Calculated properties

SrAsH (P21/m) by r2SCAN → unsigned quadrupole coupling constant (QCC) of As 210 MHz, highest As NQR frequency 105 MHz, electric field gradient (EFG) Vzz at hydrogen nuclei 1.28 ×10²¹ V/m², H-site field-gradient asymmetry parameter 0.02, unsigned quadrupole coupling constant (QCC) of H 0.088 MHz, highest H NQR frequency 0.067 MHz
monoclinic NaBeInBr4 (P2_1/m) by r²SCAN+rVV10 → unsigned quadrupole coupling constant (QCC) of Be 0.041 MHz, highest Be NQR frequency 0.023 MHz, electric field gradient (EFG) Vzz at indium nuclei -1.92 ×10²¹ V/m², In-site field-gradient asymmetry parameter 0.62, unsigned quadrupole coupling constant (QCC) of In 35.9 MHz, highest In NQR frequency 5.79 MHz
Co2NiIrAl4 (R-3m) by r2SCAN → unsigned quadrupole coupling constant (QCC) of Ni 6.19 MHz, highest Ni NQR frequency 3.19 MHz